CdZn25OS25 (space group R3) by DFT-r2SCAN -> strongest infrared line 269 cm⁻¹, strength of the strongest infrared line 7496 km/mol per formula unit, strength per volume of all the infrared lines 14.75 km/mol per Å³, share of the strongest infrared line in the strength of all 50 %, highest vibration at Γ, without the longitudinal shift 424 cm⁻¹
Al3CrO6 (space group R-3c) by PBEsol+U -> strongest infrared line 552 cm⁻¹, strength of the strongest infrared line 2190 km/mol per formula unit, strength per volume of all the infrared lines 94.76 km/mol per Å³, share of the strongest infrared line in the strength of all 26 %, highest vibration at Γ, without the longitudinal shift 764 cm⁻¹